Fe4PtNi2 (R-3m) was studied in AM05 (remark: another spin order may be lower), where its total magnetic moment per formula unit equals 12.95 μB.
Within r²SCAN, LiCaRh2In2 (P2_1/m, no. 11) is found to have a total magnetic moment per formula unit of 0.00 μB.
Fe4CoPd6Pt7 (Pmm2, no. 25) was studied in r²SCAN, where its total magnetic moment per formula unit equals 19.79 μB.
Within PBEsol+SOC, CdRhCo2C (P4/mmm, no. 123) (remark: another spin order may be lower) is found to have a total magnetic moment per formula unit of 1.03 μB.
K2GeO2F2 (I4/mmm) was studied in r²SCAN, where its total magnetic moment per formula unit equals 0.00 μB.
RaCa7Nb8O24(O2)4 (P1, no. 1) was studied in r²SCAN, where its total magnetic moment per formula unit equals 0.00 μB.
Sr4Tl3Pb (I4/mmm, no. 139) was studied in r²SCAN, where its total magnetic moment per formula unit equals 0.00 μB.
CuCoVO4 (Cmcm) was studied in PBE+U, where its total magnetic moment per formula unit equals 0.00 μB.
Within HSE, Li2Sr9Zn4O14 (C2/m) is found to have a total magnetic moment per formula unit of 0.00 μB.
Cs2LiLuI6 (Fm-3m, no. 225) was studied in r²SCAN, where its total magnetic moment per formula unit equals 0.00 μB.
Ag3Bi8S13 (C2/m, no. 12) was studied in r²SCAN+rVV10, where its total magnetic moment per formula unit equals 0.00 μB.
Within GGA-PBEsol, Ba2ScRuO6 (Fm-3m) (remark: other calculations of this phase find no net moment) is found to have a total magnetic moment per formula unit of 2.75 μB.
Ni2BeSi (P2_1, no. 4) was studied in GGA-PBEsol, where its total magnetic moment per formula unit equals 0.00 μB.
Within r²SCAN, Mg4Ti5MoO16 (P1, no. 1) is found to have a total magnetic moment per formula unit of 0.00 μB.
Within r²SCAN, YGe3 (Pm-3m, no. 221) is found to have a total magnetic moment per formula unit of 0.00 μB.
CoIr8 (I4/mmm, no. 139) was studied in r²SCAN, where its total magnetic moment per formula unit equals 0.00 μB.